compound, space group, method, calculated E_gap [eV]
H4CuO2Cl2, Pmna, TASK, 1.30